DFT results

Crystal	Symmetry	Theory	Result
α-GeTe	R3m	PET-MAD-S 1.6 (machine-learned potential)	cell volume (hexagonal axes, 6 atoms) 167.1 Å³
CdHgSe₂	R3m	MACE-MPA-0 (machine-learned potential)	volume of the unit cell (hexagonal axes) 368.6 Å³; number of formula units Z 3
La3Au3BiSb3	C2	HSE06	conventional cell volume (40 atoms) 1067 Å³; volume per atom 26.67 Å³
KAg₂SbS₄	I4̄2m	HSEsol	cell volume V 396.6 Å³; number of atoms in the cell 16
TmAgSe₂	P4̄2₁m	MACE-MPA-0 (machine-learned potential)	conventional cell volume 192.5 Å³; number of atoms in the cell 8
AgCu₅	P2/m	MACE-MPA-0 (machine-learned potential)	volume of the unit cell (Z = 1) 78.76 Å³
Hf₂TiGeO₈	Cmmm	MACE-MPA-0 (machine-learned potential)	unit-cell volume 274.9 Å³; number of atoms in the cell 24
Ba4Sb2O	Cmcm	r²SCAN	unit cell volume 1023 Å³; number of atoms in the cell 28
Cs₂PdICl₆	I4/mmm	r2SCAN+rVV10	volume of the conventional unit cell 624.6 Å³; number of atoms in the cell 20; volume per atom 31.23 Å³
Nb₅P	Cmmm	r²SCAN	unit cell volume 202.8 Å³; number of atoms in the cell 12
L12 Pd3Fe	Pm-3m	MACE-MPA-0 (machine-learned potential)	unit-cell volume 59.22 Å³; number of formula units Z 1
Ba₃CuAu₂	Pnma	r2SCAN+rVV10	conventional cell volume 779.5 Å³; number of formula units Z 4
Pa₃Ni₂S₂	R3̄m	r²SCAN	conventional cell volume (hexagonal axes, 21 atoms) 409.1 Å³; volume per atom 19.48 Å³
Rh₂TiSn	I4/mmm	PET-MAD (a learned potential that was trained on r2SCAN), at its own relaxed structure and not DFT's	unit cell volume (8 atoms) 124.6 Å³
Ti₃Ta₃Al₂C₄	P3m1	MACE-MPA-0 (machine-learned potential)	unit cell volume 156.0 Å³; number of formula units Z 1; volume per atom 13.00 Å³
SbB₃N₄	Imm2	GFN1-xTB (tight binding)	unit-cell volume (16 atoms) 214.3 Å³
BaGa₂B₂O₇	R32	GGA-PBEsol	volume of the conventional unit cell (hexagonal axes, Z = 3) 560.0 Å³
PbSnI₄	P2₁/m	rev-vdW-DF2	volume of the unit cell 509.3 Å³; number of formula units Z 2; volume per atom 42.44 Å³
Cu4BN2Cl	P4/mmm	PET-OMAD-S (machine-learned potential)	volume of the conventional unit cell (8 atoms) 93.91 Å³
Mn6GaSn	P-6m2	SevenNet-l3i5 (machine-learned potential)	volume of the conventional unit cell (8 atoms) 111.1 Å³
La3Y3P2As4	C2	SevenNet-0 (machine-learned potential)	unit cell volume (24 atoms) 637.6 Å³
Sc₂TeSe	R3̄m	GGA-PBEsol	volume of the unit cell (hexagonal axes) 264.4 Å³; number of formula units Z 3; volume per atom 22.03 Å³
NbO2(OCN)	Cm	rev-vdW-DF2	cell volume V 185.4 Å³; number of formula units Z 2
NbGa₂	P6₂22	r²SCAN	cell volume V 150.2 Å³; number of formula units Z 3; volume per atom 16.69 Å³